Calculated properties

Mo (110) bonded to TaN (10−10) (tungsten carbide type) by r2SCAN+rVV10 → interfacial work of separation 3.62 J m⁻², min(W_sep, 2γ_metal) 3.62 J m⁻², Young contact angle θ_Y 85.8 °, interface distance d_int 1.84 Å
bcc W (110)/InGaSb2 (100) [zincblende (110)] by r2SCAN+rVV10 → minimum distance across the interface d_min 2.53 Å, interfacial dipole 0.78 eV
hexagonal ZrZn2 [P63/mmc] by r²SCAN → Zn quadrupolar coupling constant C_Q (absolute value) 11.8 MHz, highest nuclear quadrupole resonance frequency of zinc 3.55 MHz
monoclinic BaAs2 [Pc] by r2SCAN with spin–orbit coupling → spin splitting ΔE_VB 7 meV, conduction-band spin splitting 0.00 meV, conduction-band spin-splitting constant α 0.12 eV Å
tetragonal AgMg2AlTe4 [I-42m], substitutional Sr on the Ag site (Sr_Ag), in the growth that favours it most by r2SCAN+rVV10 with HSE06 band edges → energy of defect formation with the Fermi level at the gap centre 1.65 eV
triclinic ordered In0.5Ga1.5O3 [P-1], substitutional Mg on the Ga site (Mg_Ga), site 2i at 0.42 0.69 0.82 by r2SCAN with HSE06 band edges → unpaired electron number in the q = +1 state 0.00, unpaired electron number in the q = 0 state 1, unpaired electron number in the q = -1 state 0.00
(10-11) rhombohedral SrAuAl4Ge2 surface [R-3m], Sr termination above Al by r²SCAN → E_vac − E_F 2.91 eV
BaRu2SiP [I4mm], -1% uniaxial strain along [001] by r2SCAN+SOC → V/N 20.0 A^3/atom
monoclinic ordered CuTe0.5S1.5 [Cc] by r²SCAN → V_zz at the Te nucleus -30.6 ×10²¹ V/m², tellurium electric field gradient (EFG) asymmetry parameter 0.19
tetragonal Zr2Nb2Au [I4/mmm] by r²SCAN → N(E_F) with SOC 0.81 per eV per atom
(010) orthorhombic BaCaZn surface [Cmcm] by r²SCAN (remark: on (010), with the saddle 0.65 eV below the gas) → r2SCAN N2(g) dissociative chemisorption barrier 0.00 eV
hexagonal Sn2Se [P63/mmc] by optPBE-vdW → V/N 27.9 A^3/atom
wurtzite-derived beryllium silicon nitride, neutral Be monovacancy (V_Be), Be-rich by r²SCAN → formation energy 7.35 eV
Cs2SrZn2S4 [C2/m] by r²SCAN → bulk modulus B 29 GPa
CrCoAlB2 [Amm2] by r²SCAN → normalized volume derivative of the magnetic moment, (V/M)(dM/dV) 6.33, bulk modulus 196 GPa
tetragonal YWMnSi2 [I-4m2] by r²SCAN → bare intraband plasma frequency ħω_p 2.70 eV, minimum unscreened ħω_p over polarizations 2.13 eV, lowest-energy plasmon 18.39 eV, solar absorptance of an opaque sample 49 %, daylight transmittance of a 10 nm film 25 %, hyperbolic bandwidth 0.00 eV
rhombohedral Ba2MgRe2N6 [R-3m] by r²SCAN → Mg quadrupolar coupling constant C_Q (absolute value) 1.36 MHz, highest nuclear quadrupole resonance frequency of magnesium 0.407 MHz, V_zz at the Re nucleus 38.5 ×10²¹ V/m², rhenium electric field gradient (EFG) asymmetry parameter 0.00, Re quadrupolar coupling constant C_Q (absolute value) 1806 MHz, highest nuclear quadrupole resonance frequency of rhenium 542 MHz
hexagonal Gd3Au7Sn3 [P63/m] by r²SCAN → magnetization M 0.00 μB/atom
monoclinic CaIr3P2 [C2/m] by r²SCAN → formation enthalpy -0.81 eV atom⁻¹
tetragonal Ta2Pd [P4/nmm] by EAM (force field) → V/N 17.4 A^3/atom
Cs2PbO3 [Cmc21] by HSE → theoretical lowest direct band-gap energy E_dir 2.956 eV
monoclinic Na3PrY2Te6 [C2/m] by HSE (remark: 4f levels left out) → theoretical minimum vertical gap between the valence and conduction bands 2.39 eV, theoretical band gap in the presence of spin-orbit coupling 1.50 eV, theoretical direct gap E_g,dir with spin-orbit coupling included 2.26 eV
In2GaBAs4 [I-42m] by r²SCAN → Voigt–Reuss–Hill shear modulus 42.83 GPa, VRH Young's modulus 107.5 GPa, elastic stiffness c11 110.1 GPa, elastic stiffness c12 50.79 GPa, elastic stiffness c13 53.72 GPa
Ba3Ho2Cu2PtO10 [C2/m], at 300 K by r²SCAN → lattice thermal conductivity 3.9 W/m·K, lattice thermal conductivity κ_l in the absence of isotopic disorder 3.9 W/m·K, lattice thermal conductivity at a crystallite size of 100 nm 2.7 W/m·K, phononic thermal diffusivity 1.6 mm²/s, ρc_v 2.42 MJ/(m³ K), heat-capacity-weighted anharmonic phonon linewidth as a percentage of frequency 2.2
orthorhombic GeSeTe [Pmm2], two-dimensional structure, 5 layers by DFT-LDA → energy of cleavage 0.34 J m⁻²
La4N2S [C2/m] by r²SCAN → average Bader charge of La 1.28 e, average Bader charge of N -1.82 e, average Bader charge of S -1.45 e
monoclinic AgMgCr2O8 [C2/m] by HSE → largest sphere-integrated Ag moment magnitude 0.51 Bohr magnetons
monoclinic C2H12GaN2O11P3 [Cc] by r2SCAN+rVV10 → electron effective mass m_e* along the b direction 0.78 m₀, effective electron mass at 10° to the [101] direction 0.80 m₀, effective electron mass at 15° to the [10−1] direction 0.91 m₀
amorphous 55.9SiO2–32.4CaO–11.7B2O3 (mol%) by r2SCAN+rVV10 (remark: a learned potential made the glass) → harmonic specific heat at 100 K 0.298 J/g·K, harmonic specific heat at 150 K 0.450 J/g·K, harmonic specific heat at 200 K 0.572 J/g·K, harmonic specific heat at 250 K 0.672 J/g·K, harmonic specific heat at room temperature 0.754 J/g·K, harmonic specific heat at 400 K 0.879 J/g·K
tetragonal Li4MgPt2Al [P-4m2] by r²SCAN → 400–700 nm absorption cross section per volume of a sphere in water in the small-particle limit 29 μm²/μm³, 700–1350 nm absorption cross section per volume of a sphere in water in the small-particle limit 3.0 μm²/μm³
(11-20) trigonal GaBP2 surface [P3m1], 7.0 Å film by MS0 (remark: doubtful: it includes the strain energy of another functional's geometry) → surface energy γ 0.49 J m⁻²
β-Ga2O3 [C2/m], Mg on Ga's site, site 4i at 0.34 0 0.19 by HSE (remark: further charges may be stable) → zero-phonon line energy E_ZPL for capture of an electron by the defect with charge 0 3.40 eV, E_rel (e⁻ capture at q = 0) 1.26 eV, avg. phonon energy (e⁻ capture at q = 0) 53 meV, lower bound on the Huang–Rhys factor S for electron capture in charge state 0 23.7, configuration-coordinate crossing-point barrier for electron capture by the 0 charge state 0.90 eV, emission peak energy for radiative electron capture in charge state 0 2.13 eV